Calculated properties

compound	space group	theory	result
monoclinic Al1 Ca2 Ir2	C2/c, monoclinic	DFT (r2SCAN)	interband ε2 (0.5 eV) 34; interband ε2 (0.75 eV) 28; interband ε2 (1 eV) 26; interband ε2 (1.25 eV) 19; interband ε2 (1.5 eV) 18; interband ε2 (2 eV) 15
tetragonal In4 Rh5 Sc1	P4/mmm, tetragonal	DFT (r2SCAN)	interband ε2 (3 eV) 10; interband ε2 (5 eV) 13
rhombohedral Ag4 Zn1	R-3m, rhombohedral	DFT (r2SCAN)	interband ε2 (0.5 eV) 32; interband ε2 (0.75 eV) 23; interband ε2 (1 eV) 20; interband ε2 (1.25 eV) 19; interband ε2 (1.5 eV) 10; interband ε2 (2 eV) 4.8
cubic Al14 Mg13	Im-3m, cubic	DFT (r2SCAN)	interband ε2 (0.5 eV) 177; interband ε2 (0.75 eV) 85; interband ε2 (1 eV) 58; interband ε2 (1.25 eV) 41; interband ε2 (1.5 eV) 35; interband ε2 (2 eV) 15
Ca2Ir2Cu	Immm	DFT (r2SCAN)	interband ε2 (3 eV) 11; interband ε2 (5 eV) 6.2
Hf2Mo3Si	P63/mmc	DFT (r2SCAN)	interband ε2 (0.5 eV) 74; interband ε2 (0.75 eV) 53; interband ε2 (1 eV) 40; interband ε2 (1.25 eV) 38; interband ε2 (1.5 eV) 37; interband ε2 (2 eV) 28
SrLaSe2	R-3m	r2SCAN+rVV10	interband ε2 (0.5 eV) 1.5; interband ε2 (0.75 eV) 8.5; interband ε2 (1 eV) 2.4; interband ε2 (1.25 eV) 1.3; interband ε2 (1.5 eV) 1.1; interband ε2 (2 eV) 1.7
tetragonal Ge1 La2 Sn5	I4mm, tetragonal	DFT (r2SCAN)	interband ε2 (0.5 eV) 193; interband ε2 (0.75 eV) 108; interband ε2 (1 eV) 57; interband ε2 (1.25 eV) 43; interband ε2 (1.5 eV) 30; interband ε2 (2 eV) 25